We ran r2SCAN + spin-orbit coupling on Ag2MnAuCl8 (P-1) and found that its orbital moments (spins along [−0.64 1 −0.16], Ag) is 0.005 μB.
When a R-3m antimony telluride (0001)/P-3m1 SrZn2As2(0001) junction, lattice match 2 is calculated with r2SCAN+rVV10, the work of separation is 0.375 J/m², the shortest distance across is 2.95 Å and the interface dipole is -0.367 eV.
We ran DFT-r2SCAN on Ti2W3As4 (Cm) and found that its mean interband ε2 from 800 to 2500 nm is 38.
We ran r2SCAN+U on Ba2CuMo2F14 (C2/c) and found that its site moments (Cu) is -0.73 μB and its site moments (Mo) is 1.05 μB.
When Cs2CoO3(001) surface (Cmce) (CsO-terminated, with CsO and Co beneath, from the bulk band edges) is calculated with r2SCAN+U, the surface ionization energy is 4.19 eV.
When C6H2Cl4 (P2_1/c) is calculated with r2SCAN+rVV10, the energy above hull is 159 meV/atom, the cohesive energy is 4.80 eV/atom and the density is 1.98 g/cm³.
We ran DFT-r2SCAN on Y8CuAl3 (P6_3mc) and found that its nearest neighbours (Y–Cu) is 2.74 Å, its nearest neighbours (Y–Al) is 3.03 Å and its nearest neighbours (Y–Y) is 3.35 Å.
We ran DFT-HSE06 on RbScSiO4 (P21/m) and found that its calculated least direct gap is 6.19 eV and its calculated band gap with spin-orbit coupling is 6.16 eV.
When sodium barium niobate (P4bm) is calculated with DFT-r2SCAN, the density is 5.27 g/cm³. Experiment gives NaBa2Nb5O15 (phase not stated) a density of 5.41 g/cm³ (single crystal).
When cadmium metatitanate (R3c) is calculated with DFT-PBEsol, the static dielectric constant is 40.6. In the lab, CdTiO3 (phase not stated) shows a static permittivity of 200 (293 K).
When CdFeI4 (I-4) is calculated with r2SCAN+U+rVV10, the distance to the next valence band of its spin is 0.04 eV.
When Zn2SSe (P63mc) is calculated with PBE0, the calculated band gap is 3.32 eV.
We ran r2SCAN+U shifted to the HSE06 gap on AlCrIrO6 (P42nm) and found that its calculated onset above band gap is 0.11 eV, its onset of direct absorption at 10 per μm is 0.94 eV, its direct absorption at 589 nm is 39 per μm and its efficiency of an ideal solar cell 0.5 μm thick by direct absorption is 20.6 %.
We ran DFT-r2SCAN on VCoAl (Cmcm) and found that its mean Bader basin volume (V) is 11.4 Å³, its mean Bader basin volume (Co) is 18.0 Å³ and its mean Bader basin volume (Al) is 6.8 Å³.
We ran PET-MAD-S 1.6 (machine-learned potential) on NaAgF2 (P2_1/m) and found that its shear modulus (Hill average) is 19.30 GPa, its Young's modulus (Hill average) is 52.55 GPa, its Poisson's ratio (Hill average) is 0.361, its longitudinal speed of sound in a polycrystal is 4.110 km/s, its transverse speed of sound in a polycrystal is 1.914 km/s and its elastic Debye temperature is 270.8 K.
We ran DFT-HSE06 on V_Mo in BaMo4O8(PO4)2 (I-42m) and found that its transition level above valence band (0/-2) is 1.47 eV, its transition level below conduction band (0/-2) is 1.74 eV, its transition level above valence band (-2/-3) is 2.45 eV and its transition level below conduction band (-2/-3) is 0.76 eV.
When CaZnPH (P6_3mc) is calculated with MS-B86bl, the volume is 17.2 Å³/atom.
When Ba_i in hexagonal perovskite Ba5Ta4O15 is calculated with DFT-HSE06, the transition level above valence band (+2/+1) is 4.49 eV, the transition level below conduction band (+2/+1) is 0.04 eV, the transition level above valence band (+1/0) is 4.52 eV and the transition level below conduction band (+1/0) is 0.01 eV.
We ran r2SCAN+rVV10 on VSe4 (C2/c) and found that its net magnetic moment is 0.00 μB/atom.
When V_Sc⁰ in AgScP2S6 (P-31c) (at the Sc-rich extreme) is calculated with r2SCAN+rVV10, the unrelaxed formation energy is 8.33 eV.
When Sc6SnSb5 (C2/m) is calculated with r2SCAN+rVV10, the mean Bader basin volume (Sc) is 12.3 Å³, the mean Bader basin volume (Sn) is 37.7 Å³ and the mean Bader basin volume (Sb) is 38.1 Å³.
We ran r2SCAN+rVV10 with HSE06 band edges on V_P in AgIn3P2Te2 (P-4m2) (at the defect's most favorable μ limit) and found that its formation energy with Fermi level in mid gap is 2.29 eV.
When AuAg (R-3m) is calculated with DFT-r2SCAN, the phonon-limited resistivity at 300 K is 2.7 μΩ cm.
When electrons in TlBiTe2 (R-3m) is calculated with HSE06 + spin-orbit coupling, the Seebeck coefficient at 600 K (doping 1e+18 per cm³) is -4 μV/K, the Seebeck coefficient at 600 K (doping 1e+19 per cm³) is -110 μV/K and the Seebeck coefficient at 600 K (doping 1e+20 per cm³) is -129 μV/K.